Calculated properties

r2SCAN + spin-orbit coupling run on tetragonal Co3 Ti5 [P4/mmm] finished: spin-only magnetisation = 0.20 T
r2SCAN shifted to the HSE06 gap run on orthorhombic Be2 H2 K1 P1 [Cmcm] finished: direct absorption onset at α = 1 μm⁻¹ = 4.15 eV, calculated energy difference ΔE (absorption onset minus band gap) = 0.81 eV, direct absorption onset at α = 10 μm⁻¹ = 4.73 eV, linear absorption coefficient (direct transitions, 589 nm) = 0.00 per μm, ideal solar cell efficiency η (thickness L = 0.5 μm, direct absorption) = 0.0 %
r2SCAN run on monoclinic Au6 Ba2 Bi1 Zn1 [C2/m] finished: Fermi-level DOS including spin-orbit effects = 0.34 per eV per atom
HSE06 run on Li2O [Fm-3m], interstitial H finished: transition level ε(+1/−1) measured from the VBM = 3.77 eV, transition level ε(+1/−1) measured down from the CBM = 2.88 eV
LAK run on half-Heusler MgCuSb, +1.5% biaxial strain in the (001) plane finished: density of electronic states g(E) within roughly 0.2 eV on either side of the Fermi level = 0.127 states/eV per atom, strain-induced change in total energy = 2.449 meV atom⁻¹, avg. in-plane stress (+ = tension) = 1.476 GPa
r2SCAN+rVV10 run on monoclinic Br1 I1 Na1 [C2/m] finished: average volume of sodium atoms by Bader partitioning = 10.2 Å^3, average volume of iodine atoms by Bader partitioning = 46.7 Å^3, average volume of bromine atoms by Bader partitioning = 40.5 Å^3
HSE06 run on rhombohedral Rb1 S2 Sm1 [R-3m] (remark: 4f levels left out) finished: calculated bandgap = 3.1 eV
r2SCAN+U+rVV10 run on CsNaCoI4 [P21/m] finished: net spin moment = 0.0 μ_B/atom
r2SCAN run on In4BaAs2 [R-3m], on the lattice of Li4BaAs2 finished: mean NN distance = 2.749 angstrom, avg. 1NN shell distance (In site) = 2.947 angstrom
r2SCAN+rVV10 run on monoclinic In1 P2 Rb1 Se7 [C2] finished: ΔE_hull = 30 meV atom⁻¹, E_coh per atom = 3.16 eV atom⁻¹, theoretical density = 4.19 g/cm^3
r2SCAN run on orthorhombic Ca2 Cu2 Ga1 La1 O7 [Ima2] finished: electron effective mass = 1.00 mₑ
r2SCAN with HSE06 band edges run on cubic Al5 Bi3 O12 [Ia-3d], native aluminum interstitial (Al(i)) (remark: further charges may be stable) finished: zero-phonon energy for hole capture at a centre of charge +1 = 2.97 eV, reorganization energy for hole capture by the q = +1 defect = 1.14 eV, ⟨ħω⟩ (h⁺ capture, initial q = +1) = 54 meV, lower limit on the Huang–Rhys factor for hole capture by a center of charge +1 = 21.0, classical hole capture barrier (q = +1) = 0.74 eV, free-to-bound emission peak (radiative hole capture, initial q = +1) = 1.83 eV
r2SCAN+rVV10 run on triclinic C12H14Cl2N2O8 [P-1] finished: calculated logarithmic volume derivative of the minimum direct bandgap = -1.10 eV, K = 16.5 GPa
r2SCAN run on Mg2Rh5ZnP2 [P4/mbm] finished: (ρλ)_max (worst transport axis) = 48.0 ×10⁻¹⁶ Ω m²
r2SCAN run on rhombohedral Li8 O6 Rh1 [R-3] finished: splitting between the top valence band and the next same-spin band = 0.09 eV
r2SCAN run on LiHfAu [P4/nmm] finished: lightness (L*) = 77, CIE a* = 1, CIELAB b* = -7, CIELAB chroma = 7
r2SCAN+rVV10 run on monoclinic Br1 Ga1 Hg1 Se1 Te1 [Cm] finished: bulk elastic modulus = 22 GPa
HSE06 run on trigonal Ba1 Cd2 Cl6 [P-31m] finished: calculated direct band gap = 5.57 eV
r2SCAN + spin-orbit coupling run on BaLaAuTe2Se [Cmcm] finished: spin-orbit-induced spin splitting in the valence band = 0.00 meV, valence-band spin-splitting coefficient α = 0.00 eV Å, conduction-band spin splitting = 0.00 meV, k-linear conduction-band spin-splitting coefficient = 0.00 eV Å
MACE-MPA-0 (machine-learned potential) run on monoclinic La2 Si1 Zn1 [P2_1/m] finished: volume = 27 A^3/atom
HSE06 run on trigonal Al1 Ba3 Fe2 O9 [P-3m1] finished: calculated spin-resolved band gap (one channel) = 2.43 eV
r2SCAN run on KAl(BH4)4 [Fddd] finished: electron Fröhlich coupling constant = 5.99, effective longitudinal optical phonon frequency = 27 meV
r2SCAN run on tetragonal Hg2 Mg1 Te4 Zn1 [I-4] finished: ΔE_f = -0.5 eV atom⁻¹
r2SCAN+rVV10 run on orthorhombic Ag1 Br4 K1 Na2 [Cmcm] finished: calculated bandgap = 3.4 eV